{"formula": "TlSrTbBr6", "sg": "P-31c", "xc": "r2SCAN+rVV10", "electron density-of-states effective mass [m₀]": 2.7, "300 K effective density of conduction-band states NC [cm⁻³]": 1.1e+20, "energy separation to the next conduction band [eV]": 0.04, "hole effective mass mp* [m₀]": 0.79, "hole density-of-states effective mass [m₀]": 0.76, "hole effective density of states (Nv) at room temperature [cm⁻³]": 1.7e+19}
{"formula": "F₆FrGaNi", "sg": "Imma", "xc": "r2SCAN+U", "electron density-of-states effective mass [m₀]": 0.52, "300 K effective density of conduction-band states NC [cm⁻³]": 9.5e+18, "ΔE to next CB (same spin) [eV]": 0.22, "hole effective mass mp* [m₀]": 5.2, "hole density-of-states effective mass [m₀]": 11, "hole effective density of states (Nv) at room temperature [cm⁻³]": 8.8e+20}